Simulation summary

Ca$_2$LaCu$_2$Zn$_2$Si$_4$ (#71) was studied in r2SCAN, where its spectral position of the reflectivity minimum equals 590 nm and its reflectivity at the bottom of the spectral dip equals 40 %.
Y$_8$PtTe$_4$S$_3$ (#166) was studied in r2SCAN+rVV10, where its spectral position of the reflectivity minimum equals 410 nm and its reflectivity at the bottom of the spectral dip equals 24 %.
NbPdCu (#187) was studied in r2SCAN, where its spectral position of the reflectivity minimum equals 600 nm and its reflectivity at the bottom of the spectral dip equals 52 %.
Within r2SCAN, YAg$_8$Al$_4$ (#139) is found to have a spectral position of the reflectivity minimum of 470 nm and a reflectivity at the bottom of the spectral dip of 53 %.
HfPtCuAl (#216) was studied in r2SCAN, where its spectral position of the reflectivity minimum equals 460 nm and its reflectivity at the bottom of the spectral dip equals 38 %.
Within r2SCAN, Y3Cu2Ga9 (Immm) is found to have a spectral position of the reflectivity minimum of 440 nm and a reflectivity at the bottom of the spectral dip of 57 %.
Within r2SCAN, SrPdAuGe$_2$ (#119) is found to have a spectral position of the reflectivity minimum of 480 nm and a reflectivity at the bottom of the spectral dip of 38 %.
Within r2SCAN, ZrRu$_6$Al$_5$ (#71) is found to have a spectral position of the reflectivity minimum of 570 nm and a reflectivity at the bottom of the spectral dip of 35 %.
Within r2SCAN+rVV10, SbSe$_2$ (#166) is found to have a spectral position of the reflectivity minimum of 610 nm and a reflectivity at the bottom of the spectral dip of 29 %.
Within r2SCAN, MoGa12Al6 (R-3) is found to have a spectral position of the reflectivity minimum of 530 nm and a reflectivity at the bottom of the spectral dip of 69 %.
La$_3$InAl$_2$ (#164) was studied in r2SCAN, where its spectral position of the reflectivity minimum equals 600 nm and its reflectivity at the bottom of the spectral dip equals 55 %.
MnRh$_3$ (#221) was studied in r2SCAN, where its spectral position of the reflectivity minimum equals 410 nm and its reflectivity at the bottom of the spectral dip equals 66 %.
TiFe$_2$Zn (#123) was studied in r2SCAN, where its spectral position of the reflectivity minimum equals 450 nm and its reflectivity at the bottom of the spectral dip equals 51 %.
Within r2SCAN, SmCuP$_2$ (#139) is found to have a spectral position of the reflectivity minimum of 420 nm and a reflectivity at the bottom of the spectral dip of 39 %.
La$_3$Pt$_2$ (#166) was studied in r2SCAN+rVV10, where its spectral position of the reflectivity minimum equals 400 nm and its reflectivity at the bottom of the spectral dip equals 17 %.
Within r2SCAN, LaNi2Ga2 (I4/mmm) is found to have a spectral position of the reflectivity minimum of 550 nm and a reflectivity at the bottom of the spectral dip of 44 %.
Within r2SCAN, L12 YPt$_3$ (#221) is found to have a spectral position of the reflectivity minimum of 720 nm and a reflectivity at the bottom of the spectral dip of 45 %.
Ta2Ni3Pd4 (C2/m) was studied in r2SCAN, where its spectral position of the reflectivity minimum equals 630 nm and its reflectivity at the bottom of the spectral dip equals 55 %.
Within r2SCAN, CaZr$_2$Pt$_2$ (#139) is found to have a spectral position of the reflectivity minimum of 620 nm and a reflectivity at the bottom of the spectral dip of 39 %.
Within r2SCAN, Zr2VPd (P4/mmm) is found to have a spectral position of the reflectivity minimum of 440 nm and a reflectivity at the bottom of the spectral dip of 47 %.
Within r2SCAN, NbMoPt$_6$ (#25) is found to have a spectral position of the reflectivity minimum of 660 nm and a reflectivity at the bottom of the spectral dip of 59 %.
LaCo2B2 (I4/mmm) was studied in r2SCAN, where its spectral position of the reflectivity minimum equals 410 nm and its reflectivity at the bottom of the spectral dip equals 38 %.
Sr$_2$ZnPtO$_6$ (#148) was studied in r2SCAN, where its spectral position of the reflectivity minimum equals 550 nm and its reflectivity at the bottom of the spectral dip equals 9 %.
BaMgRh (#129) was studied in r2SCAN, where its spectral position of the reflectivity minimum equals 410 nm and its reflectivity at the bottom of the spectral dip equals 49 %.